Calculated properties

Ge₃Sn (P-6m2, #187) by HSE06 => calculated band gap 0.0 eV
C2H4Cl2Pt (P-1) by HSE06 => calculated band gap 3.7 eV